Calculated properties

diamond cubic Sn, at 2 GPa | r²SCAN | lattice constant a 6.475 Å | density 5.809 g/cm³ | mean distance to the nearest neighbour 2.804 Å | shortest distance from Sn to its first shell of neighbours 2.804 Å | longest distance from Sn to its first shell of neighbours 2.804 Å | change in volume -4.115 %; vs observed: Sn (Fd-3m) at ambient pressure: a = 6.49 Å (293 K, semiconducting tin); Sn (grey tin, Fd-3m) at ambient pressure: density 5.75 g/cm³ (293 K)